First-principles data

Ag4MoO5 (I-4) was studied in DFT-r2SCAN, where its cell volume (20 atoms) equals 333.2 Å³.

Within DFT-HSE06, cubic TiNb₃C₄ (#221) is found to have a cell volume of 86.41 Å³, a number of formula units Z of 1 and a volume per atom of 10.80 Å³.

monoclinic CrTi₄O₁₁ (#11) was studied in r²SCAN+rVV10, where its cell volume (Z = 2) equals 359.7 Å³.

orthorhombic Cs₅Co₂O₇ (#64) was studied in DFT-HSE06, where its cell volume equals 1352 Å³, its number of formula units Z equals 4 and its volume per atom equals 24.14 Å³.

Within DFT-r2SCAN, rock-salt uranium antimonide is found to have a cell volume (8 atoms) of 258.6 Å³.

tetragonal HfMnAu₄ (#123) was studied in MACE-MPA-0 (machine-learned potential), where its cell volume equals 107.6 Å³, its number of formula units Z equals 1 and its volume per atom equals 17.94 Å³.

orthorhombic TlInBr₂ (#59) was studied in optB86b-vdW, where its cell volume equals 261.4 Å³ and its number of atoms in the cell equals 8.

Within mBEEF, orthorhombic ZrSi₂C₃ (#44) is found to have a cell volume of 144.4 Å³ and a number of atoms in the cell of 12.

Within PET-OMAD-S (machine-learned potential), orthorhombic Ca₂Ag₂Al (#71) is found to have a cell volume of 232.5 Å³, a number of atoms in the cell of 10 and a volume per atom of 23.25 Å³.

Within DFT-PBEsol, tetragonal CoRuCuAl (#119) is found to have a cell volume of 97.63 Å³ and a number of formula units Z of 2.

Within Stillinger-Weber (force field), monoclinic Zn₃SeTeS (#9) is found to have a cell volume (Z = 4) of 570.4 Å³.

cubic PbSe₂ (lead diselenide) (#205) was studied in SevenNet-l3i5 (machine-learned potential), where its cell volume (Z = 4) equals 383.6 Å³.

Within DFT-r2SCAN, tetragonal Sr₂AuZn₄Sn₃ (#115) is found to have a cell volume of 230.9 Å³ and a number of atoms in the cell of 10.

Within DFT-PBE, rock-salt tin monophosphide is found to have a cell volume of 174.6 Å³ and a number of atoms in the cell of 8.

Within DFT-r2SCAN, triclinic Bi₁₄WO₂₄ (#1) is found to have a cell volume (39 atoms) of 666.9 Å³.

Within r²SCAN+U, orthorhombic Cr₅F₁₂ (#21) is found to have a cell volume of 471.6 Å³, a number of atoms in the cell of 34 and a volume per atom of 13.87 Å³.

ω-iron (#191) was studied in DFT-HSE06, where its cell volume (3 atoms) equals 39.01 Å³.

Within DFT-PBEsol, tetragonal BaPbSn₂O₆ (#123) is found to have a cell volume (Z = 1) of 137.9 Å³.

Within r²SCAN+rVV10, monoclinic Tl₂TiOS₂ (#14) is found to have a cell volume of 599.5 Å³, a number of atoms in the cell of 24 and a volume per atom of 24.98 Å³.

hexagonal NbMoS₄ (#187) was studied in GFN1-xTB (tight binding), where its cell volume equals 102.2 Å³ and its number of formula units Z equals 1.

orthorhombic VMoC (#18) was studied in DFT-r2SCAN, where its cell volume (Z = 4) equals 139.2 Å³.

Within DFT-r2SCAN, monoclinic Co₇Zn₂ (#12) is found to have a cell volume of 203.4 Å³, a number of formula units Z of 2 and a volume per atom of 11.30 Å³.

Within DFT-PBEsol, rhombohedral MgPbO₃ (#161) is found to have a cell volume (hexagonal axes, 30 atoms) of 363.5 Å³ and a volume per atom of 12.12 Å³.

TaWS4 (Pmma) was studied in PBE+D3(BJ), where its cell volume equals 217.4 Å³ and its number of formula units Z equals 2.